According to r2SCAN+U, orthorhombic copper niobate has a mean free path at which the normalized cumulative κ_ph reaches 0.5 at 300 K in r²SCAN+U BTE calculations of 19.3 nm and a four-phonon contribution to the total scattering rate of heat-carrying phonons at 300 K (BTE, r2SCAN+U) of 7.2 %.
At the r2SCAN+U level, BaFe(PO4)2 (C2/m) shows a mean free path at which the normalized cumulative κ_ph reaches 0.5 at 300 K in r²SCAN+U BTE calculations of 4.7 nm and a four-phonon contribution to the total scattering rate of heat-carrying phonons at 300 K (BTE, r2SCAN+U) of 20.7 %.